At the r2SCAN level, cubic CsPtSn (F-43m) shows a volume of the unit cell of 1897 Å³, a number of formula units Z of 16 and a volume per atom of 39.53 Å³.
According to r2SCAN+rVV10, orthorhombic Ge2S3F2 (C2221) has a unit cell volume (Z = 20) of 2838 Å³.
According to HSE06+D3, orthorhombic BSeF (Amm2) has a unit-cell volume of 125.2 Å³ and a number of atoms in the cell of 6.
According to r2SCAN, trigonal Eu2IF3 (P-3m1) has a unit cell volume of 119.1 Å³ and a number of atoms in the cell of 6.
At the PET-OMat-S (machine-learned potential) level, tetragonal CdIn2SnN4 (I-42m) shows a cell volume (Z = 2) of 257.8 Å³ and a volume per atom of 16.12 Å³.
At the vdW-DF-cx level, Li2BeF4 (R-3) shows a volume of the conventional unit cell (hexagonal axes, Z = 18) of 1421 Å³.
According to rev-vdW-DF2, hexagonal W2SbP2 (P63/mmc) has a volume of the conventional unit cell (Z = 2) of 168.2 Å³.
According to r2SCAN, Nb3SiC (Cmcm) has a unit cell volume of 288.0 Å³ and a number of formula units Z of 4.
According to PBEsol, Ga3Al2N2Sb3 (I-4m2) has a unit cell volume of 399.0 Å³, a number of formula units Z of 2 and a volume per atom of 19.95 Å³.
At the PBE+D3(BJ) level, monoclinic HfSnS2Se2 (P2/m) shows a cell volume V (Z = 1) of 141.5 Å³ and a volume per atom of 23.59 Å³.
At the r2SCAN level, Ti5Al (Cmmm) shows a unit cell volume of 202.2 Å³ and a number of atoms in the cell of 12.
At the r2SCAN level, orthorhombic Ca4AgGa3 (Pmm2) shows a unit cell volume of 210.0 Å³ and a number of formula units Z of 1.
At the PBEsol level, Zr2CS MAX phase shows a unit cell volume of 119.8 Å³ and a number of formula units Z of 2.
At the r2SCAN+rVV10 level, orthorhombic Zn2InPN4 (Pmn21) shows a cell volume of 182.7 Å³, a number of atoms in the cell of 16 and a volume per atom of 11.42 Å³.
At the r2SCAN level, orthorhombic BaNb2O3N (Pmm2) shows a conventional cell volume of 205.4 Å³ and a number of atoms in the cell of 14.
According to HSE06, cubic RuPtRhAl (F-43m) has a unit cell volume (Z = 4) of 224.7 Å³ and a volume per atom of 14.05 Å³.
According to BLYP, orthorhombic Sr2InBi5 (Cmmm) has a unit cell volume of 571.1 Å³ and a number of atoms in the cell of 16.
At the PET-MAD-S 1.6 (machine-learned potential) level, Ir3Te5Se (Cm) shows a volume of the conventional unit cell (Z = 2) of 424.0 Å³.
According to SevenNet-l3i5 (machine-learned potential), rhombohedral K2RbLaI6 (R3) has a volume of the unit cell (hexagonal axes, Z = 3) of 1617 Å³.
At the PBE+D3(BJ) level, monoclinic CuGaI4 (P2/m) shows a volume of the conventional unit cell (Z = 1) of 182.2 Å³.
At the r2SCAN+U level, monoclinic Ra3Y2Cu2PtO10 (C2/m) shows a cell volume of 537.8 Å³, a number of formula units Z of 2 and a volume per atom of 14.94 Å³.
According to PBEsol, monoclinic RuInS4 (P21/c) has a conventional cell volume (Z = 2) of 217.0 Å³.
According to PBEsol, trigonal Rb2Pb2Sn2O7 (P-3) has a conventional cell volume (13 atoms) of 278.8 Å³.
According to HISS, trigonal MoZnInF6 (P312) has a unit-cell volume of 157.8 Å³ and a number of formula units Z of 1.